Simulation summary

## half-Heusler TiRuSb (space group F-43m)
AM05 results
conventional cell volume: 228.6 Å³
number of atoms in the cell: 12
volume per atom: 19.05 Å³

## CuLi8 (space group I4/mmm)
BEEF-vdW results
conventional cell volume: 313.4 Å³
number of atoms in the cell: 18
volume per atom: 17.41 Å³

## zincblende beryllium telluride
revPBE results
conventional cell volume: 182.4 Å³
number of formula units Z: 4
volume per atom: 22.80 Å³

## tetragonal Y2PtCu (space group P4/mmm, no. 123)
r2SCAN+D3(BJ)-ATM results
conventional cell volume: 82.68 Å³
number of formula units Z: 1